First-principles data

Crystal	Symmetry	Theory	Result
Ra2OIF	C2/m, monoclinic	r2SCAN+rVV10	DOS effective mass m_d* of the conduction band 0.35 m0; CB effective density of states at 300 K 5.2e+18 per cm³; splitting between the lowest and second-lowest conduction bands 1.25 eV; hole effective mass 5.3 m0; m_dh* 11 m0; N_v at 300 K 9.1e+20 per cm³
Ga5P3Se2S	Pmm2, orthorhombic	DFT-r2SCAN	DOS effective mass m_d* of the conduction band 0.27 m0; CB effective density of states at 300 K 3.5e+18 per cm³; splitting between the lowest and second-lowest conduction bands 0.21 eV; hole effective mass 0.99 m0; m_dh* 2.0 m0; N_v at 300 K 7.3e+19 per cm³
Sr4SnTe5	I4, tetragonal	r2SCAN+rVV10	DOS effective mass m_d* of the conduction band 3.0 m0; CB effective density of states at 300 K 1.3e+20 per cm³; splitting between the lowest and second-lowest conduction bands 0.53 eV; hole effective mass 0.54 m0; m_dh* 2.4 m0; N_v at 300 K 9.5e+19 per cm³
CaMg30NiO32	P4/mmm, tetragonal	r2SCAN+U	DOS effective mass m_d* of the conduction band 12 m0; CB effective density of states at 300 K 1.1e+21 per cm³; energy offset of the next same-spin conduction band 0.20 eV; exchange splitting between the conduction band minima of the two spin channels 0.70 eV; hole effective mass 2.0 m0; m_dh* 3.4 m0